Simulation summary

Within PBEsol, Nb5CoAl2 (I4/mcm) is found to have a conventional cell volume (Z = 4) of 520.6 Å³ and a volume per atom of 16.27 Å³.